Computed values

Crystal  Space group  Case  Functional  Remark  Result
Fe<sub>7</sub>Co<sub>3</sub>Al<sub>10</sub>  P2/m  double counting: fixed, bands: r2scan, kelvin: 600  r²SCAN+DMFT at 600 K with a fixed double counting  -  spectral weight on magnetic ions normalised to the total at the poorer edge of the DMFT energy gap, assigned 0 if there is no gap or a broad band sets it 0.00 %
Tl<sub>2</sub>SiSe<sub>3</sub>  P-1  hole transport  r²SCAN + spin-orbit coupling  -  Seebeck coefficient (1e+18 cm⁻³ doping, 300 K) 555 μV K⁻¹; Seebeck coefficient (1e+19 cm⁻³ doping, 300 K) 358 μV K⁻¹; Seebeck coefficient (1e+20 cm⁻³ doping, 300 K) 175 μV K⁻¹; Seebeck coefficient (1e+21 cm⁻³ doping, 300 K) 56 μV K⁻¹
Rh<sub>5</sub>Cu  P4/mmm  -  DFT-r2SCAN  -  mean atomic volume 13.4 Å3/atom
ordered Ga<sub>0.5</sub>Al<sub>0.5</sub>Sb  P-4m2  Sb-site vacancy  r²SCAN+rVV10 with HSE06 band edges  -  ZPL energy for hole capture by the -1 charge state 0.60 eV; lattice relaxation energy for hole capture by the -1 charge state 0.30 eV; average phonon energy for hole capture in charge state -1 10 meV; lower bound on the Huang–Rhys factor S for hole capture in charge state -1 29.4; classical NMP hole-capture barrier (initial charge state -1) 0.07 eV; luminescence peak if a centre of charge -1 captures a hole radiatively 0.30 eV
SrMgPd<sub>2</sub>Zn  I-4m2  -  DFT-PBEsol  -  DOS within ~0.2 eV of E<sub>F</sub> 0.365 states/eV per atom; isotropically averaged Drude plasma energy 4.851 eV; unscreened plasma energy in the basal plane 5.019 eV; ω<sub>p</sub> ∥ c 4.498 eV; direction-averaged ρλ 15.74 10⁻¹⁶ Ω m²; bulk resistivity × MFP, basal plane 15.12 10⁻¹⁶ Ω m²
spinel Sn<sub>3</sub>N<sub>4</sub>  Fd-3m  gap: HSE06, wavelength: 193, period: 100, width: 30, height: 200  r²SCAN+rVV10 with the gap of HSE06, with independent particles  -  refractive index n of the film at 193 nm 2.87; thin-film extinction coefficient (k) at λ = 193 nm 0.97
HfSi  Cmcm  -  DFT (LDA)  doubtful  avg. Fermi velocity v<sub>F</sub> 5.218 10⁵ m/s
NiRuIrPt  P4mm  -  DFT-r2SCAN  -  mean atoms-in-molecules (AIM) charge on Ni 0.30 e; mean atoms-in-molecules (AIM) charge on Ru 0.35 e; mean atoms-in-molecules (AIM) charge on Ir -0.26 e; mean atoms-in-molecules (AIM) charge on Pt -0.39 e
LaNbO4  P2/c  at 600 K  DFT-r2SCAN  -  lattice contribution to the thermal conductivity along a within one grain of size 100 nm 2.5 W m⁻¹ K⁻¹; intragrain lattice thermal conductivity along b for a grain size of 100 nm 2.0 W m⁻¹ K⁻¹; κ<sub>L</sub> ∥ c (within one 100 nm grain) 2.6 W m⁻¹ K⁻¹
monolayer MoSSe stacked on monolayer HfSe<sub>2</sub>  -  -  r²SCAN+rVV10 with HSE06 band edges  -  barrier height for electrons going from the bottom layer to the top layer 1.075 eV
Co<sub>3</sub>Ni<sub>2</sub>Ir<sub>4</sub>  C2/m  -  DFT-r2SCAN  -  Co 3d contribution to N(E<sub>F</sub>) in states per eV per Co atom 0.85; Ni 3d contribution to N(E<sub>F</sub>) in states per eV per Ni atom 0.90; Ir 5d contribution to N(E<sub>F</sub>) in states per eV per Ir atom 0.91
FrRuS<sub>2</sub>  Immm  -  DFT-HSE06  -  calculated E<sub>g</sub> (direct) 1.19 eV
CeO<sub>2</sub> (111) [Fm-3m] grown on BaF<sub>2</sub> (111) [Fm-3m]  -  -  r²SCAN+rVV10  -  work of separation 0.46 J/m²; minimum distance across the interface d<sub>min</sub> 2.30 Å; interfacial dipole energy 0.85 eV
Fm-3m Cu(110) on Fd-3m La2Zr2O7(110), fit 2  -  -  r²SCAN+rVV10  -  minimum distance across the interface d<sub>min</sub> 1.92 Å; interfacial dipole energy 1.53 eV
Y2MnF8  C2/m  -  r²SCAN+U  -  rms displacement of Y along the a axis at 298 K 0.082 Å; b-axis RMS displacement of Y at 298 K 0.063 Å; u<sub>rms</sub> of Y along c at 298 K 0.071 Å; rms displacement of Mn along the a axis at 298 K 0.142 Å; b-axis RMS displacement of Mn at 298 K 0.081 Å; u<sub>rms</sub> of Mn along c at 298 K 0.092 Å
melt-quenched amorphous (ZnO)<sub>0.806</sub>(WO<sub>3</sub>)<sub>0.147</sub>(Ga<sub>2</sub>O<sub>3</sub>)<sub>0.047</sub>  -  -  r²SCAN+rVV10  a learned potential made the glass; this method failed its lab check; its conductivities tend to be low  Allen–Feldman thermal conductivity κ<sub>AF</sub> at 300 K 0.676 W m⁻¹ K⁻¹; thermal diffusivity α at 300 K 0.259 mm²/s
RbBe<sub>4</sub>As<sub>3</sub>  P4/mmm  -  PET-MAD-S 1.6 (machine-learned potential)  -  lowest q = 0 optical phonon frequency ν<sub>opt</sub> (minus sign if imaginary) 69.94 cm^-1; average κ<sub>L</sub> at 300 K 5.196 W m⁻¹ K⁻¹; phonon thermal conductivity κ<sub>ph</sub> in the plane normal to c at 300 K 6.949 W m⁻¹ K⁻¹; lattice contribution to the c-axis thermal conductivity at 300 K 1.690 W m⁻¹ K⁻¹; orientation-averaged phonon thermal conductivity at 300 K for isotopically pure material 5.211 W m⁻¹ K⁻¹
FeIr<sub>4</sub>Zn<sub>2</sub>Ge  P4/mmm  -  DFT-r2SCAN  -  principal EFG component V<sub>zz</sub> at the Fe site 0.96 ×10²¹ V/m²; Fe-site field-gradient asymmetry parameter 0.00; principal EFG component V<sub>zz</sub> at the Ge site 0.15 ×10²¹ V/m²; Ge-site field-gradient asymmetry parameter 0.00; size of the Ge NMR quadrupolar coupling C<sub>Q</sub> 0.720 MHz; highest ν<sub>NQR</sub>(Ge) 0.120 MHz
Cd<sub>2</sub>GeSiP<sub>4</sub>  I-4  P-site O, Δμ at the growth limit of lowest defect ΔH<sub>f</sub>  r²SCAN with HSE06 band edges  -  charge-state +1 formation energy (E<sub>F</sub> at the VB maximum) 1.54 eV; charge-state 0 formation energy (E<sub>F</sub> at the VB maximum) 2.36 eV; charge-state -1 formation energy (E<sub>F</sub> at the VB maximum) 3.30 eV
orthorhombic SiSe<sub>2</sub>  -  Se-site As  r²SCAN+rVV10 with HSE06 band edges  -  (+1/0) donor level above the valence band 0.37 eV; (+1/0) donor level below the conduction band 2.25 eV; (0/−1) acceptor level above the valence band 1.53 eV; (0/−1) acceptor level below the conduction band 1.09 eV
Ti<sub>10</sub>Sn<sub>6</sub>B  P-31m  -  DFT-r2SCAN  -  Ti 3d contribution to N(E<sub>F</sub>) in states per eV per Ti atom 1.11; Sn 5s contribution to N(E<sub>F</sub>) in states per eV per Sn atom 0.004; Sn 5p contribution to N(E<sub>F</sub>) in states per eV per Sn atom 0.088; B 2p contribution to N(E<sub>F</sub>) in states per eV per B atom 0.15
SrHfPt<sub>2</sub>  P4/mmm  -  DFT-r2SCAN  -  ε<sub>2</sub> at 3 eV excluding the intraband (Drude) term 8.6; ε<sub>2</sub> at 5 eV excluding the intraband (Drude) term 9.8
BaSr<sub>2</sub>O<sub>3</sub>  P-3m1  -  DFT-HSE06  -  mean atomic volume 18.4 Å3/atom
melt-quenched amorphous (SnO<sub>2</sub>)<sub>0.634</sub>(Ga<sub>2</sub>O<sub>3</sub>)<sub>0.242</sub>(ZnO)<sub>0.124</sub>  -  -  r²SCAN+rVV10  a learned potential made the glass; this method failed its lab check; its conductivities tend to be low  Allen–Feldman thermal conductivity κ<sub>AF</sub> at 300 K 0.823 W m⁻¹ K⁻¹; thermal diffusivity α at 300 K 0.328 mm²/s